MgHg3S4 (No. 215) was studied in r²SCAN+rVV10, where its gap slope with pressure equals 37.1 meV/GPa, its theoretical gap slope with log volume equals -2.28 eV, its theoretical least direct gap slope with log volume equals -2.28 eV and its hydrostatic bulk modulus equals 61.5 GPa.